| formula | symmetry | theory | remark | result |
|---|---|---|---|---|
| Pd | Fm-3m | DFT-r2SCAN | - | unit cell volume 60.27 Å³; number of atoms in the cell 4 |
| Ti₁₅MnC₁₃ | R3m | DFT-PBEsol | - | unit cell volume (hexagonal axes, 87 atoms) 938.7 Å³ |
| GePbS₄ | I-4 | PET-MAD-S 1.6 (machine-learned potential) | - | unit cell volume 332.7 Å³; number of atoms in the cell 12; volume per atom 27.73 Å³ |
| AgReO4 | I41/a | DFT-PBEsol | - | unit cell volume (24 atoms) 322.9 Å³; volume per atom 13.45 Å³ |
| Na₂AcYTe₃S | Pm | DFT-PBEsol | - | unit cell volume (8 atoms) 251.9 Å³; volume per atom 31.49 Å³ |
| alpha-aluminium fluoride | R-3c | optB88-vdW | - | unit cell volume (hexagonal axes, 24 atoms) 252.0 Å³ |
| SrPbTi₂O₆ | P4/mmm | SCAN | - | unit cell volume 120.5 Å³; number of atoms in the cell 10; volume per atom 12.05 Å³ |
| Pt₂Ru₂GeSi₃ | Pm | DFT-r2SCAN | - | unit cell volume 116.1 Å³; number of formula units Z 1 |
| NbRuCo | P6₃/mmc | MACE-MPA-0 (machine-learned potential) | - | unit cell volume (Z = 2) 84.46 Å³; volume per atom 14.08 Å³ |
| Ba₂Pt₆InGa | R-3m | DFT-r2SCAN | - | unit cell volume (hexagonal axes) 693.0 Å³; number of formula units Z 3 |
| BaZnSbF | P4/nmm | PBEsol+D3(BJ) | - | unit cell volume 178.8 Å³; number of formula units Z 2; volume per atom 22.35 Å³ |
| Mg₄Ag₂InGaS₈ | Amm2 | AM05 | - | unit cell volume 738.5 Å³; number of formula units Z 2 |
| AgIn₂SbTe₂ | I-4m2 | TM | - | unit cell volume 403.5 Å³; number of formula units Z 2 |
| NbAu | P4/mmm | DFT-PBEsol | - | unit cell volume 33.91 Å³; number of formula units Z 1; volume per atom 16.96 Å³ |
| Ge3Si5 | P3m1 | GFN1-xTB (tight binding) | - | unit cell volume (8 atoms) 182.4 Å³ |
| LaIr₂Al₂ | I4/mmm | MACE-MPA-0 (machine-learned potential) | - | unit cell volume (Z = 2) 191.6 Å³; volume per atom 19.16 Å³ |
| La₂Bi₄O₉ | P2₁/c | DFT-r2SCAN | - | unit cell volume (60 atoms) 1085 Å³ |
| YMgSn2 | I-42m | DFT-r2SCAN | - | unit cell volume (32 atoms) 800.0 Å³ |
| H4PbNCl3 | R3 | DFT-r2SCAN | - | unit cell volume (hexagonal axes) 528.4 Å³; number of atoms in the cell 27; volume per atom 19.57 Å³ |
| SnGe₃STe₃ | Pm | SevenNet-l3i5 (machine-learned potential) | - | unit cell volume 228.0 Å³; number of formula units Z 1 |
| MgIn2 | C2/c | SevenNet-l3i5 (machine-learned potential) | doubtful | unit cell volume 598.1 Å³; number of atoms in the cell 24 |
| Na₂In₂GeS₆ | Cc | PET-OMAD-S (machine-learned potential) | - | unit cell volume 1114 Å³; number of atoms in the cell 44; volume per atom 25.32 Å³ |
| NaTh | Cmmm | DFT-r2SCAN | - | unit cell volume (4 atoms) 134.2 Å³ |
| spinel CdIn2O4 | Fd-3m | PET-OMat-S (machine-learned potential) | - | unit cell volume (56 atoms) 813.2 Å³ |
| WC | Fm-3m | DFT-PBEsol | - | unit cell volume (Z = 4) 82.04 Å³; volume per atom 10.26 Å³ |
| monoclinic double perovskite Sr₂InNbO₆ | - | DFT-PBEsol | - | unit cell volume (Z = 2) 265.6 Å³; volume per atom 13.28 Å³ |
| GeSi₂O₆ | C222 | PET-MAD-S 1.6 (machine-learned potential) | - | unit cell volume 261.3 Å³; number of atoms in the cell 18 |
| K₄Cu₃Ag | Pmm2 | AM05 | - | unit cell volume 256.7 Å³; number of atoms in the cell 8; volume per atom 32.09 Å³ |
| ScGa | Cmmm | DFT-r2SCAN | - | unit cell volume (8 atoms) 148.9 Å³ |
| Ga₂NP | P-6m2 | PBE+D3(BJ) | doubtful | unit cell volume (Z = 1) 68.60 Å³ |
| MgCd₄Zn₃Te₈ | P3m1 | PET-MAD-S 1.6 (machine-learned potential) | - | unit cell volume 519.1 Å³; number of atoms in the cell 16 |
| In₂MoS₂ | R3m | r2SCAN+rVV10 | - | unit cell volume (hexagonal axes) 325.8 Å³; number of atoms in the cell 15 |